Computed values

Ba3Sn2MoO9 (space group C2/m) was studied in HSE06, where its calculated band gap equals 1.7 eV.
Within r²SCAN, a Si dopant on a Sb site (SiSb) in ZnRhSb (space group F-43m) (1 in 8) is found to have a DOS near E_F (about ±0.4 eV) of 0.507 states/eV per atom.
Sc2GeTe4 (space group C2/m) was studied in r²SCAN, where its ⟨ε_static⟩ equals 46.6, its average polar optical phonon (POP) energy equals 21 meV and its ⟨ħω_ph⟩ equals 15 meV.
Within r²SCAN, Zr3Gd4O12 (space group P-1) is found to have an elastic tensor component C45 of -1.0 GPa, an elastic tensor component C46 of 4.0 GPa and an elastic tensor component C56 of 7.3 GPa.
Al7C3N3 (space group P6_3mc) was studied in PBEsol, where its K_0 equals 174 GPa.
Cu3PtLa2Ge4 (space group P-4m2) was studied in r²SCAN, where its Cu 3d orbital occupancy per atom equals 9.7, its band center ε_3d − E_F of occupied Cu states equals -3.47 eV, its Ge 4s orbital occupancy per atom equals 1.5, its band center ε_4s − E_F of occupied Ge states equals -8.73 eV, its Ge 4p orbital occupancy per atom equals 3.0 and its band center ε_4p − E_F of occupied Ge states equals -3.19 eV.
Within r²SCAN, Ga3Ti5 (space group I4/mcm) is found to have a largest sphere-integrated spin magnetic moment of 0.74 μ_B and a stabilization energy of the best altermagnetic state over the best competing magnetic state of -49 meV per magnetic atom.
Experimentally, Y2O3 (Ia-3) has an electronic permittivity of 3.72 (square of refractive index) and a refractive index of 1.87 (at 5000 nm). A-type Y2O3 (space group P-3m1) was studied in PBEsol, where its average ε_∞ equals 4.501, its zero-frequency electronic refractive index (directional average) equals 2.122 and its birefringence n_∥ − n_⊥ relative to the optic axis equals -0.043.